Computed values

| formula | space group | system | functional | remark | result |
|---|---|---|---|---|---|
| PbSiO₃ (lead(II) metasilicate) | P2/c | - | r2SCAN | - | calculated bandgap 3.50 eV |
| As₂Se₃ (arsenic(III) selenide) | C2/m | point defect Se_As, 4i position, fractional coordinates 0.12, 0, 0.43 | DD-RSH-CAM | - | (+/0) thermodynamic transition level above the valence band edge 0.38 eV; (+/0) thermodynamic transition level below the conduction band edge 0.53 eV; (0/-) thermodynamic transition level above the valence band edge 0.65 eV; (0/-) thermodynamic transition level below the conduction band edge 0.26 eV |
| BNbPd | Cmcm | - | r2SCAN | - | modulus of rigidity 117 GPa; Young's modulus (Y) 303 GPa; ν 0.29; mass density 9.32 g cm⁻³; K 240 GPa; Ranganathan–Ostoja-Starzewski anisotropy index 1.1 |
| CuTeBr | P21/c | - | r2SCAN+rVV10 | - | zz component of the Cu electric-field-gradient tensor in its principal axis system -4.92 ×10²¹ V/m²; Cu quadrupolar asymmetry parameter η_Q 0.16; Cu quadrupolar coupling magnitude 26.2 MHz; highest Cu NQR frequency 13.1 MHz; zz component of the Te electric-field-gradient tensor in its principal axis system -48.3 ×10²¹ V/m²; Te quadrupolar asymmetry parameter η_Q 0.76 |
| HfSb₆Y₅ | C2/m | - | r2SCAN+rVV10 | - | 4d-projected local density of states at the Fermi level per eV per yttrium atom 0.28; 5d-projected local density of states at the Fermi level per eV per hafnium atom 0.51; 5s-projected local density of states at the Fermi level per eV per antimony atom 0.002; 5p-projected local density of states at the Fermi level per eV per antimony atom 0.078 |
| bixbyite indium sesquioxide | - | V_In-Zr_In complex | HSE06 | Zr_In–v_In(+2) can rearrange into a lower defect; the host may rearrange around Zr_In–v_In(+2); the host may rearrange around Zr_In–v_In(+1) | (2+/+) thermodynamic transition level above the valence band edge 0.53 eV; (2+/+) thermodynamic transition level below the conduction band edge 2.07 eV |
| NaAsF4 | P21/c | - | r2SCAN + SOC | - | energy separation of the spin-split valence bands 0.00 meV; valence-band spin-splitting constant 0.00 eV Å; conduction-band spin splitting 0.00 meV; conduction-band spin-splitting coefficient α 0.00 eV Å |
| TiSi in contact with Si(110), with W segregation | - | - | r2SCAN | - | interface energy 1.26 J/m2 |
| Cu₅GaSe₆ | Fmm2 | - | r2SCAN | - | 3d orbital population per Cu atom (occupied states) 9.6; DOS-weighted average of E − E_F over occupied Cu 3d states -2.46 eV; 4s orbital population per Ga atom (occupied states) 1.1; DOS-weighted average of E − E_F over occupied Ga 4s states -7.50 eV; 4p orbital population per Ga atom (occupied states) 1.7; 4p orbital population per Se atom (occupied states) 4.7 |
| Cu₂GeNiO₄ | P2/m | - | r2SCAN+U | - | bulk modulus 170 GPa |
| As₂BaO₆ | P6₃/mcm | - | r2SCAN | - | formation energy per atom -1.92 eV/atom |
| BaBi3O4SeCl | P4/nmm | (101) surface | r2SCAN | - | surface formation energy 0.49 J/m2 |
| Au₂V₃ | I4/mmm | - | HSE06 | - | formation energy per atom -0.08 eV/atom |
| InIr₂Mg₂ | Immm | - | r2SCAN | - | 5d-projected local density of states at the Fermi level per eV per iridium atom 0.53; 5s-projected local density of states at the Fermi level per eV per indium atom 0.026; 5p-projected local density of states at the Fermi level per eV per indium atom 0.20 |
| AgHfZn₁₄ | Amm2 | neutral point defect Ag_Zn (next to 12 Zn), 32-atom supercell | optB88-vdW | - | average DOS within approximately ±0.4 eV of the Fermi level 0.290 states/eV per atom |
| Cs2RuCl5F | I4mm | - | r2SCAN+rVV10 shifted to the HSE06 gap | - | refractive index extrapolated to infinite wavelength 1.83; ε_inf 3.34; index of refraction n for 589 nm light 1.89; long-wavelength Δn 0.033; birefringence at 589 nm 0.033; threshold energy for direct absorption of 1 per micrometer 3.29 eV |